When WTi7N8 [Fm-3m] is calculated with r2SCAN, the cell volume V is 610.6 Å³ and the number of formula units Z is 4.
When GaY4As5 [Imm2] is calculated with r2SCAN, the cell volume is 627.0 Å³ and the number of atoms in the cell is 20.
We ran PBEsol on BiAlPb2O6 [I4/m] and found that its conventional cell volume is 255.5 Å³, its number of formula units Z is 2 and its volume per atom is 12.78 Å³.
We ran PET-MAD-S 1.6 (machine-learned potential) on Be4MgSSe4 [I-4m2] and found that its unit cell volume (Z = 2) is 363.7 Å³.
When ZnPtTi4 [P4/mmm] is calculated with vdW-DF3-opt2, the unit-cell volume is 94.63 Å³ and the number of atoms in the cell is 6.
We ran PBEsol on DyMg [Pm-3m] and found that its volume of the conventional unit cell is 53.62 Å³ and its number of atoms in the cell is 2.
We ran LDA on Zn4SeS3 [P-43m] and found that its volume of the conventional unit cell is 158.5 Å³ and its number of formula units Z is 1.
We ran PET-MAD-S 1.6 (machine-learned potential) on PtSc2 [Pnma] and found that its cell volume is 242.6 Å³ and its number of atoms in the cell is 12.